Calculated properties

1. AgZnAsO4 (I-4), +0.75% biaxial strain in the (001) plane: r²SCAN (remark: doubtful: two programs disagree under PBEsol) minimum first-shell coordination distance d_min of As 1.694 Å, maximum first-shell bond length around arsenic 1.694 Å